Calculated properties

We ran r²SCAN on MgRuSbO6 in P42nm (at 300 K) and found that its median free path (heat carriers) is 100 nm, its median speed (heat carriers) is 3.9 km/s and its median lifetime (heat carriers) is 23 ps.

When SrZn(SeO$_{4}$)$_{2}$ in #148 (calculated at 300 K) is calculated with r²SCAN, the median free path (heat carriers) is 4.2 nm, the median speed (heat carriers) is 2.0 km/s and the median lifetime (heat carriers) is 1.7 ps.

When CrUSe$_{3}$ in #62 (calculated at 600 K) is calculated with r²SCAN, the median free path (heat carriers) is 6.8 nm, the median speed (heat carriers) is 1.7 km/s and the median lifetime (heat carriers) is 3.5 ps.

We ran r²SCAN on triclinic CaGe$_{2}$O$_{5}$ (calculated at 600 K) and found that its median free path (heat carriers) is 12 nm, its median speed (heat carriers) is 3.7 km/s and its median lifetime (heat carriers) is 2.9 ps.

When Ruddlesden-Popper distrontium iridium tetroxide (calculated at 300 K) is calculated with r²SCAN, the median free path (heat carriers) is 17 nm, the median speed (heat carriers) is 2.5 km/s and the median lifetime (heat carriers) is 5.9 ps.

We ran r²SCAN+rVV10 on Pd$_{3}$P$_{2}$Se$_{6}$S$_{2}$ in #164 (calculated at 600 K) and found that its median free path (heat carriers) is 17 nm, its median speed (heat carriers) is 1.4 km/s and its median lifetime (heat carriers) is 11 ps.

When Ca$_{3}$Zn$_{3}$Te$_{2}$O$_{12}$ garnet (calculated at 300 K) is calculated with r²SCAN, the median free path (heat carriers) is 69 nm, the median speed (heat carriers) is 3.2 km/s and the median lifetime (heat carriers) is 20 ps.

When TiMnCoGe in #216 (calculated at 600 K) is calculated with r²SCAN, the median free path (heat carriers) is 14 nm, the median speed (heat carriers) is 2.9 km/s and the median lifetime (heat carriers) is 5.6 ps.

When monoclinic Cu2HgSnTe3S in Cm (300 K) is calculated with r²SCAN+rVV10, the median free path (heat carriers) is 60 nm, the median speed (heat carriers) is 1.6 km/s and the median lifetime (heat carriers) is 38 ps.

When magnesium aluminum oxide (MgAl$_{2}$O$_{4}$) in #156 (calculated at 600 K) is calculated with r²SCAN, the median free path (heat carriers) is 38 nm, the median speed (heat carriers) is 5.9 km/s and the median lifetime (heat carriers) is 5.4 ps.

We ran r²SCAN on monoclinic LiYO$_{2}$ in #14 (calculated at 600 K) and found that its median free path (heat carriers) is 14 nm, its median speed (heat carriers) is 3.2 km/s and its median lifetime (heat carriers) is 4.1 ps.

We ran r²SCAN+U on triclinic CaNiP2O7 in P-1 (300 K) and found that its median free path (heat carriers) is 18 nm, its median speed (heat carriers) is 3.3 km/s and its median lifetime (heat carriers) is 5.1 ps.

When AgZn$_{2}$GaSe$_{4}$ in #6 (calculated at 300 K) is calculated with r²SCAN, the median free path (heat carriers) is 8.9 nm, the median speed (heat carriers) is 1.7 km/s and the median lifetime (heat carriers) is 5.8 ps.